{"compound": "ScHfCuGa", "space_group": "F-43m", "system": "(110) surface, 4.6 Å film", "method": "DFT (r2SCAN)", "remark": "doubtful", "near-Fermi-level density of states (DOS, window half-width ≈ 0.2 eV) [states/eV per atom]": 0.649, "largest on-site spin moment [Bohr magnetons]": 0.356}
{"compound": "VNiB3", "space_group": "Cmcm", "method": "DFT (r2SCAN)", "electronic density of states at the Fermi level N(EF) [per eV per atom]": 0.37}
{"compound": "SrCuScSe3", "space_group": "P21/m", "system": "zirconium replacing scandium", "method": "r2SCAN with HSE06 band edges", "zero-phonon line energy E_ZPL for capture of a hole by the defect with charge 0 [eV]": 1.10, "relaxation energy for hole capture in charge state 0 [eV]": 0.27, "average phonon energy for hole capture in charge state 0 [meV]": 25, "lower bound to the Huang-Rhys S factor for hole capture at a centre in charge state 0": 10.9, "ΔEb (classical, nonradiative hole capture, q = 0) [eV]": 0.64, "vertical emission energy for radiative hole capture by the 0 state [eV]": 0.83}
{"compound": "MgVO3", "space_group": "Cmcm", "system": "(110) surface", "method": "DFT (r2SCAN)", "surface energy σ [J m-2]": 0.99}